rhombohedral WSTe (R3m)
functional: DFT-LDA
unit cell volume (hexagonal axes, 9 atoms): 182.1 Å³

Cs2NiCoO4 (C2)
functional: r2SCAN+U
unit cell volume: 578.9 Å³
number of formula units Z: 4

rhombohedral CaYSe2 (R-3m)
functional: MS0
unit cell volume (hexagonal axes): 300.2 Å³
number of formula units Z: 3

Os3Al4Si (P4/mmm)
functional: r2SCAN meta-GGA
unit cell volume: 107.6 Å³
number of atoms in the cell: 8

Ru2CoCu (R-3m)
functional: r2SCAN meta-GGA
unit cell volume (hexagonal axes, 12 atoms): 151.0 Å³

rhombohedral Li2HfCl6 (R-3)
functional: r2SCAN+D3(BJ)-ATM
unit cell volume (hexagonal axes, Z = 3): 606.5 Å³

orthorhombic Y3MgAgAu2In2 (Amm2)
functional: r2SCAN meta-GGA
unit cell volume: 410.6 Å³
number of formula units Z: 2

In5PAsSb3 (R3m)
functional: PET-OMat-S (machine-learned potential)
unit cell volume (hexagonal axes): 992.6 Å³
number of atoms in the cell: 30

Ni3AgIn5 (I-4m2)
functional: PET-OMat-S (machine-learned potential)
unit cell volume: 355.5 Å³
number of atoms in the cell: 18

rhombohedral ZnCdW2O6 (R32)
functional: DFT (PBEsol)
unit cell volume (hexagonal axes): 331.9 Å³
number of formula units Z: 3

tetragonal LiBaPd (P4/nmm)
functional: r2SCAN meta-GGA
unit cell volume (6 atoms): 156.8 Å³

Zr3GaN (Cmcm)
functional: HSE06 hybrid DFT
unit cell volume: 340.7 Å³
number of atoms in the cell: 20

orthorhombic Cs3Cd4As4 (Pmm2)
functional: r2SCAN meta-GGA
unit cell volume: 365.2 Å³
number of atoms in the cell: 11

chalcopyrite LiAlTe2
functional: HSE06+D3
unit cell volume (16 atoms): 447.7 Å³
volume per atom: 27.98 Å³

Ni3Ag (Pm-3m)
functional: PET-OMat-S (machine-learned potential)
unit cell volume (Z = 1): 49.64 Å³

orthorhombic AtBr3 (Cmc2_1)
functional: DFT-LDA
unit cell volume: 529.6 Å³
number of formula units Z: 4

orthorhombic Y12Cu5Sb (Immm)
functional: r2SCAN meta-GGA
unit cell volume: 934.9 Å³
number of atoms in the cell: 36
volume per atom: 25.97 Å³

tetragonal Ga2SiTe (P-4m2)
functional: HSE06 hybrid DFT
unit cell volume: 103.6 Å³
number of formula units Z: 1

tetragonal PbZnSbF (P4/nmm)
functional: PET-MAD-S 1.6 (machine-learned potential)
unit cell volume: 173.8 Å³
number of atoms in the cell: 8

tetragonal ScGaN2 (P4/mmm)
functional: DFT (PBEsol)
unit cell volume: 41.88 Å³
number of formula units Z: 1

monoclinic Mg2ZnS3 (Cc)
functional: r2SCAN meta-GGA
unit cell volume: 518.9 Å³
number of formula units Z: 4
volume per atom: 21.62 Å³

orthorhombic TaVO4 (Cmmm)
functional: CHGNet 0.3.0 (machine-learned potential)
unit cell volume (12 atoms): 138.6 Å³

trigonal C6GeSi5 (P3m1)
functional: r2SCAN meta-GGA
unit cell volume: 131.7 Å³
number of formula units Z: 1

Be6CdHgSe8 (F-43m)
functional: DFT-LDA
unit cell volume: 1218 Å³
number of atoms in the cell: 64